Simulation summary

Formula	Symmetry	System	Method	Remark	Result
Rb8Rh3O8	C2/m	-	r2SCAN+rVV10	-	magnetization 0.060 T; spin polarization at the Fermi level -28 %
Na3Cr2TiSe6	C2/m	-	r2SCAN	-	energy above hull (E_hull) 12 meV per atom; E_coh 3.69 eV/atom; D_calc 4.56 g/cc
Mn5Ga6	C2/m, #12	-	r2SCAN	-	elastic constant C46 12.3 GPa
RuI3	P-31m	sheet, 1 layer	HSE06+D3(BJ)	-	maximum atom-resolved spin moment 0.845 μB
La12ScCo7	R-3, #148	-	r2SCAN	-	average volume per atom 28.0 Å^3/atom
YSc3O6	Ia-3	Zr on Y's site, in the growth that favours it most	r2SCAN with HSE06 band edges	-	formation energy at the VBM for charge state +1 -4.38 eV; formation energy at the VBM for charge state 0 0.46 eV; formation energy at the VBM for charge state -1 5.55 eV
RuIrPd	P3m1, #156	(11-20) facet, film 6.8 angstroms in thickness	r2SCAN+SOC	-	DOS within ~0.2 eV of E_F 1.256 states/eV per atom
Sr6CaHf(BO3)6	R-3	Li on Sr's site, in the growth that favours it most	r2SCAN with HSE06 band edges	further charges may be stable	formation energy at the VBM for charge state 0 1.62 eV; formation energy at the VBM for charge state -1 3.28 eV
Ba2SrWO6	I4/m	-	r2SCAN	-	avg. Bader charge (Ba) 1.60 e; avg. Bader charge (Sr) 1.59 e; avg. Bader charge (W) 3.14 e; avg. Bader charge (O) -1.32 e
U4Pt11Ga20	C2/m	-	r2SCAN	-	average volume per atom 17.2 Å^3/atom
ScInO3	R-3, #148	nitrogen at the oxygen position (N_{O})	r2SCAN with HSE06 band edges	further charges may be stable	emission FWHM at 300 K for electron capture in charge state 0 0.59 eV
Ag2AlBS4	I-4, #82	nickel at the aluminum position (Ni_{Al}), growth conditions most conducive to defect formation	r2SCAN with HSE06 band edges	-	defect formation energy with E_F halfway between the VBM and CBM -0.05 eV
TiGeTe4	Cmc21, #36	-	r2SCAN+rVV10	-	energy above hull (E_hull) 8 meV per atom; E_coh 3.60 eV/atom; D_calc 6.17 g/cc; DFT+SOC formation energy -0.430 eV/atom
CdPaCl6	R-3, #148	-	r2SCAN+rVV10	-	avg. Bader charge (Cd) 1.26 e; avg. Bader charge (Pa) 2.51 e; avg. Bader charge (Cl) -0.63 e
Pt5Au	P4/mmm, #123	-	HSE06	without LO-TO splitting	highest optical phonon frequency at Γ 194 cm-1
CrTiNbO6	P42nm	-	HSE06	-	electronic part of the relative permittivity (ε_el) 5.71; RI 2.39; linear birefringence 0.173; electronic zero-frequency reflectivity R(0) 0.168; electronic contribution to the polarizability 14.1 Å³ per formula unit
Hf5AlSn2	C2/c, #15	neutral vacant hafnium site (Va_{Hf}) (6-fold site), 32-atom cell, chemical potentials of the pure elements	optB88-vdW	doubtful: it includes the strain energy of another functional's geometry	ΔE_f 1.55 eV
CsNaPbS2	C2/m, #12	-	r2SCAN+rVV10 shifted to the HSE06 gap	-	calculated absorption onset energy minus bandgap 0.26 eV; direct absorption edge (α = 10 μm⁻¹) 3.02 eV; α at 589 nm (direct transitions only) 0.00 per μm; ideal solar cell efficiency for a 0.5 μm thick absorber with direct absorption only 8.2 %
BaSrBi4O12	C2/m	-0.8% biaxial strain in the (001) plane	PBEsol	-	strain energy per atom 0.782 meV per atom; mean biaxial stress (tension positive) -0.755 GPa
CsCu3Zn2V2O10Cl	C2, #5	-	r2SCAN+U	-	principal component of the electric field gradient at the chlorine site -4.57 ×10²¹ V/m²; EFG asymmetry (Cl) 0.14; absolute value of eQV_zz/h at the chlorine nucleus 9.04 MHz; highest-frequency Cl NQR line 4.53 MHz
Ca3PtIn5	P-62m, #189	-	r2SCAN	-	imaginary part of the interband dielectric function at 3 eV 9.1; imaginary part of the interband dielectric function at 5 eV 4.1
vacancy-ordered double perovskite rubidium chloroplatinate	-	-	PBEsol	-	effective mass of electrons 0.69 m₀
Zr3GeC	Cmcm, #63	-	r2SCAN	-	modulus of rigidity 96 GPa; E 237 GPa
Na2ReF6	P42/mnm, #136	-	r2SCAN	-	energy above hull (E_hull) 0.0 meV per atom; E_coh 4.37 eV/atom; D_calc 4.54 g/cc; DFT+SOC formation energy -2.703 eV/atom
WAl6	Cmcm, #63	-	PBEsol	-	D_calc 4.92 g/cc; E_hull (compound itself excluded from the hull) 101 meV per atom; DOS at E_F 0.40 per eV per atom
ordered Mg0.25Cd0.75O	Pmmm, #47	biaxially strained by +3% in the (001) plane, cell otherwise fixed	r2SCAN	-	mean biaxial stress (tension positive) 8.813 GPa
I4/mcm SrS2 (112) on top of R-3m RbHoS2 (10-14)	-	-	r2SCAN+rVV10 with HSE06 band edges	4f levels left out	VBO (SrS2 − RbHoS2) 1.05 eV; CBO (SrS2 − RbHoS2) 0.27 eV
LaMg5Ga2	Immm, #71	-	r2SCAN	-	volume-normalized absorption cross section of a small nanosphere in water (400–700 nm) 14 μm²/μm³; volume-normalized absorption cross section of a small nanosphere in water (700–1350 nm) 3.9 μm²/μm³
tantalum monophosphide	I41md, #109	valence-band holes	HSE06 + spin-orbit coupling	-	maximum power factor divided by relaxation time at 300 K 8.0 ×10¹⁰ W/(m K² s); maximum power factor divided by relaxation time at 600 K 17 ×10¹⁰ W/(m K² s); maximum power factor divided by relaxation time at 900 K 32 ×10¹⁰ W/(m K² s)
NdBi2O4I	P4/mmm	F on O's site	HSE06	further charges may be stable; 4f levels left out	(+/0) defect level above the top of the valence band 2.04 eV; (+/0) defect level below the bottom of the conduction band 0.00 eV
silicon monophosphide	R-3m, #166	-	LDA	-	lowest optical-branch frequency at the BZ center (negative for an imaginary mode) 104.2 cm-1
amorphous Ge36Sn5Te59	-	-	r2SCAN+rVV10	a learned potential made the glass	material density 5.540 g/cc; E 24.828 GPa; average coordination number 2.828; average bond length d_avg 2.737 angstrom; formation energy 0.026 eV/atom